Computed values

## Sc8Ru2Ag [Imm2], 99Ru nuclear gamma resonance (NGR) spectrum
DFT (r2SCAN) results
isomeric shift of ruthenium referred to Ru metal: 0.17 mm/s
eQV_zz(Ru): 0.92 mm/s
Ru-site V_zz: 11.8 ×10²¹ V/m²
asymmetry parameter of the electric field gradient at Ru: 0.48

## Ca2Ru2C3 [P21/c], 99Ru Mössbauer spectrum
DFT (r2SCAN) results
isomeric shift of ruthenium referred to Ru metal: 0.12 mm/s
eQV_zz(Ru): 0.63 mm/s
Ru-site V_zz: 8.12 ×10²¹ V/m²
asymmetry parameter of the electric field gradient at Ru: 0.55

## CrRuSb6 [C2/m], 99Ru nuclear gamma resonance (NGR) spectrum
r²SCAN+rVV10 results
isomeric shift of ruthenium referred to Ru metal: -0.47 mm/s
eQV_zz(Ru): 0.19 mm/s
Ru-site V_zz: 2.48 ×10²¹ V/m²
asymmetry parameter of the electric field gradient at Ru: 0.21

## RbKRuCl6 [P312], 99Ru Mössbauer spectrum
r²SCAN+rVV10 results
isomeric shift of ruthenium referred to Ru metal: -0.39 mm/s
eQV_zz(Ru): 1.67 mm/s
Ru-site V_zz: 21.6 ×10²¹ V/m²
asymmetry parameter of the electric field gradient at Ru: 0.01

## PdRuBr6 [C2/m], 99Ru nuclear gamma resonance (NGR) spectrum
r²SCAN+rVV10 results
isomeric shift of ruthenium referred to Ru metal: -0.50 mm/s
eQV_zz(Ru): 0.58 mm/s
Ru-site V_zz: 7.43 ×10²¹ V/m²
asymmetry parameter of the electric field gradient at Ru: 0.30

## YBiRuO6 [P-31c], 99Ru nuclear gamma resonance (NGR) spectrum
DFT (r2SCAN) results
isomeric shift of ruthenium referred to Ru metal: 0.12 mm/s
eQV_zz(Ru): -0.04 mm/s
Ru-site V_zz: -0.46 ×10²¹ V/m²
asymmetry parameter of the electric field gradient at Ru: 0.00

## Y4RuPd3 [P4/mmm], 99Ru Mössbauer spectrum
DFT (r2SCAN) results
isomeric shift of ruthenium referred to Ru metal: -0.11 mm/s
eQV_zz(Ru): 0.29 mm/s
Ru-site V_zz: 3.78 ×10²¹ V/m²
asymmetry parameter of the electric field gradient at Ru: 0.00

## RuSn4 [I4/mmm], 99Ru nuclear gamma resonance (NGR) spectrum
DFT (r2SCAN) results
isomeric shift of ruthenium referred to Ru metal: -0.56 mm/s
eQV_zz(Ru): 0.28 mm/s
Ru-site V_zz: 3.66 ×10²¹ V/m²
asymmetry parameter of the electric field gradient at Ru: 0.00

## Sc3Ru3As2P [P-62m], 99Ru nuclear gamma resonance (NGR) spectrum
DFT (r2SCAN) results
isomeric shift of ruthenium referred to Ru metal: -0.47 mm/s
eQV_zz(Ru): 0.07 mm/s
Ru-site V_zz: 0.92 ×10²¹ V/m²
asymmetry parameter of the electric field gradient at Ru: 0.12

## MgZrRuIr [F-43m], 99Ru Mössbauer spectrum
DFT (r2SCAN) results
isomeric shift of ruthenium referred to Ru metal: -0.32 mm/s
eQV_zz(Ru): 0.00 mm/s

## Y5Ru2Sb [I4/mcm], 99Ru nuclear gamma resonance (NGR) spectrum
DFT (r2SCAN) results
isomeric shift of ruthenium referred to Ru metal: 0.18 mm/s
eQV_zz(Ru): -0.50 mm/s
Ru-site V_zz: -6.40 ×10²¹ V/m²
asymmetry parameter of the electric field gradient at Ru: 0.62